[r2SCAN+rVV10] non-crystalline Al-Hf-Ta-O (cation ratio Al:Hf:Ta = 54:32:14) (remark: a learned potential made the glass): mean Born charge (Al) = 2.95 e, mean Born charge (Hf) = 4.78 e, mean Born charge (O) = -2.15 e, mean Born charge (Ta) = 5.42 e
[DFT (r2SCAN)] Y3Cu4Zn2 in Amm2: resistivity times mean free path along worst axis = 22.0 ×10⁻¹⁶ Ω m²
[r2SCAN+rVV10] Ti7Te8 in P3m1: volume = 23 Å³ per atom
[hybrid DFT (HSE06)] YNbO4 in Cmc2_1 (remark: doubtful): hole mass (harmonic mean over directions) = 2.120 m_e
[r2SCAN+SOC] CoPdAu in P4/nmm: magnetic anisotropy constant = 1.05 MJ/m³, magnetic anisotropy energy = 0.29 meV per magnetic atom, magnetic anisotropy field = 4.5 T, magnetic hardness parameter = 1.97, bound on the energy product = 68 kJ/m³, spin magnetisation = 0.58 T
[HSE06+SOC] junction between InAs1−xSbx (x = 0.875) and InxAl1−xSb (x = 0.8125) on a (001) In0.8125Al0.1875Sb substrate (remark: a layer has next to no gap): electron barrier from the first layer into the second = 0.383 eV, hole barrier from the first layer into the second = 0.053 eV, calculated first layer's gap = -0.013 eV, calculated second layer's gap = 0.423 eV
[rSCAN] TiCrIrZn in F-43m: density of states within about 0.2 eV of the Fermi level = 0.089 states/eV per atom, spin polarisation near the Fermi level = 39.32 %, largest spin moment on one atom = 2.950 μB
[r2SCAN shifted to the HSE06 gap] FrNaH2 in P4/nmm: refractive index at long wavelengths = 1.75, electronic permittivity = 3.07, refractive index at 589 nm = 1.81, birefringence at long wavelengths = 0.007, birefringence at 589 nm = 0.007, Abbe number = 17
[PBEsol+SOC] Li2CdSn in Fm-3m: highest phonon energy = 42 meV
[DFT (r2SCAN)] amorphous Si58Al42 oxynitride with 41% N (remark: a learned potential made the glass): static dielectric constant = 7.103
[DFT (r2SCAN)] Sr5Ge2P in I4/mcm: electrons outside the atoms per formula unit = 0.34
[DFT (r2SCAN)] Ca2InSn5 in Pbam: mean Bader basin volume (Ca) = 14.4 Å³, mean Bader basin volume (In) = 27.8 Å³, mean Bader basin volume (Sn) = 31.0 Å³